Simulation summary

Ba2Au2SnAs (barium gold tin arsenide) [P-6m2] / DFT-r2SCAN / log moment slope with log volume -2.45 / hydrostatic bulk modulus 49.4 GPa
Y2RhPt [Fm-3m] / DFT-r2SCAN / reflectance (450 nm) 37 % / reflectance (550 nm) 45 % / reflectance (633 nm) 56 % / reflectance (650 nm) 59 %
ordered Ba0.5Sr0.5Y2CuO5 [Pmc2_1] / DFT-r2SCAN / electron effective mass 19.00 electron masses
Na2CuF4 [P21/c], (10-2) surface, ending in Na over F, from the bulk band edges / DFT-HSE06 / surface electron affinity 2.13 eV
CaY2O4 (calcium yttrium oxide) [Cmcm], missing O atom, site 4c at 0 0.47 0.25, in the growth that favours it most / r²SCAN with HSE06 band edges (remark: further charges may be stable) / formation energy with Fermi level in mid gap -1.88 eV
chalcopyrite ZnGeSb2 [I-42d] / r²SCAN+rVV10 / volume 28.1 Å³ per atom
B2 RhY [Pm-3m] / DFT-r2SCAN / shear modulus 35 GPa / Young's modulus 96 GPa
Bi2EuIO4 [P4/mmm], at 600 K / DFT-r2SCAN / lattice thermal conductivity 3.0 W/(m K) / isotopically pure lattice thermal conductivity 3.0 W/(m K) / lattice thermal conductivity in 100 nm grains 2.6 W/(m K) / lattice thermal diffusivity 1.4 mm²/s / isochoric heat capacity 2.11 MJ/(m³ K) / heat capacity weighted anharmonic linewidth percent of frequency 5.8
beta-MnS [F-43m] / r²SCAN0 / spin moment of Mn 4.36 μB; vs measured: ordered moment = 5 μB (β, zinc blende, for Mn)
Si (silicon), complex of an interstitial O atom and a substitutional Pt impurity / DFT-HSE06 / net spin moment (charge +1) 1 μB / net spin moment (charge 0) 0 μB / net spin moment (charge -1) 1 μB
Au2F5 (gold fluoride) [C2/c] / DFT-r2SCAN / nearest neighbours (Au–F) 1.94 Å
TlAgI2 [I4/mcm] / HSE06 + spin-orbit coupling / undoped conductivity over relaxation time (a, 900 K) 7.4e-05 ×10¹⁸ per Ω m s / undoped conductivity over relaxation time (c, 900 K) 0.00013 ×10¹⁸ per Ω m s
CoMnO8P2 [P2_1/m] / r²SCAN+U / formation energy -2.11 eV per atom
Sr3BiRhO6 (strontium bismuth rhodium oxide) [R-3c] / r²SCAN shifted to the HSE06 gap + spin-orbit coupling / refractive index at long wavelengths 2.30 / electronic permittivity 5.29 / refractive index at 589 nm 2.45 / birefringence at long wavelengths 0.260 / birefringence at 589 nm 0.335 / Abbe number 7.7
TaWB3 (tantalum tungsten boride) [Cmcm] / DFT-r2SCAN / states at the Fermi level per eV per atom of its element (Ta 5d) 0.41 / states at the Fermi level per eV per atom of its element (W 5d) 0.65 / states at the Fermi level per eV per atom of its element (B 2p) 0.073
SmRh3Si2 [P6/mmm] / DFT-r2SCAN / strongest Raman line 336 cm-1